Simulation summary

[DFT-PBE] EuZn (Pm-3m): calculated band gap = 0.00 eV
[PBE0@PBE] cubic KTO (Pm-3m), -1.2% biaxial strain parallel to (001): calculated band gap = 4.62 eV [measured: unstrained KTaO3 (perovskite, Pm-3m): band gap 3.5 eV (approximate)]
[DFT-PBEsol] tetragonal TiZr2HfN4 (I-4m2): calculated band gap = 0.00 eV
[r²SCAN+U] triclinic Ni3O6As (P-1): calculated band gap = 0.00 eV